YNiO3 (space group Pnma), (010) surface, ending in half a plane of O over Ni and, on the other side, ending in half a plane of O over YO; r²SCAN; mean direction-averaged surface stress (tensile positive) 0.7 N/m